First-principles data

Pd3Cu2 (space group #166) / DFT (PBEsol) / volume of the conventional unit cell (hexagonal axes) 201.0 Å³ / number of formula units Z 3